First-principles data

Within a learned potential, which relaxed it where DFT didn't, TlSr3BiO6 (space group R-3c) is found to have a relaxed volume (MLIP only) of 16.04 A^3/atom, a ΔEf (MLIP-only relaxation) of -2.110 eV per atom and an energy relative to competing phases after MLIP-only relaxation of 98 meV atom⁻¹.

C3 Cs2 O7 (space group P21) was studied in a learned potential, which relaxed it where DFT didn't, where its relaxed volume (MLIP only) equals 17.88 A^3/atom, its ΔEf (MLIP-only relaxation) equals -1.669 eV per atom and its energy relative to competing phases after MLIP-only relaxation equals 53 meV atom⁻¹.